Computed values

Formula & Space group & Functional & Remark & Result \\
\hline
ferroelectric NaNO2 & - & PBEsol+D3 & - & cell volume V (8 atoms) 103.0 Å³ \\
As1 Au2 O8 P1 & C2, No. 5 & N12 & doubtful: it relaxed to a cell whose proportions differ from the given one's by over 8% & unit cell volume (24 atoms) 373.5 Å³ \\
HfTi3Si8 & Amm2 & GGA-PBE & - & cell volume 357.1 Å³; number of formula units Z 2; volume per atom 14.88 Å³ \\
La-Au-Ag compound LaAu4Ag2 & I4/mmm, No. 139 & WC & - & volume of the conventional unit cell 276.8 Å³; number of atoms in the cell 14 \\
Mn6Ni16Si7 G-phase & - & r2SCAN meta-GGA & - & volume of the conventional unit cell 1347 Å³; number of atoms in the cell 116 \\
CuHg2AlTe4 & Pmn21 & HSE06+D3 & - & unit cell volume 473.8 Å³; number of atoms in the cell 16 \\
C1 Ge1 Si6 & R3, No. 146 & GFN1-xTB (tight binding) & - & conventional cell volume (hexagonal axes) 423.7 Å³; number of atoms in the cell 24 \\
M-type hexaferrite SrFe12O19 & - & r²SCANh & - & cell volume 683.5 Å³; number of formula units Z 2 \\
W-Pt compound WPt5 & P-62m, No. 189 & HSE06 hybrid DFT & - & cell volume V (Z = 1) 90.59 Å³; volume per atom 15.10 Å³ \\
CdAs4 (cadmium arsenide) & P41212, No. 92 & r²SCAN+rVV10 & - & volume of the unit cell 482.6 Å³; number of formula units Z 4; volume per atom 24.13 Å³ \\
Al3 Ga3 N2 P4 & P3m1, No. 156 & PBE0 & - & cell volume 201.9 Å³; number of formula units Z 1 \\
CaTiPt2Al & I-4m2 & PET-MAD-S 1.6 (machine-learned potential) & - & unit cell volume 193.6 Å³; number of formula units Z 2 \\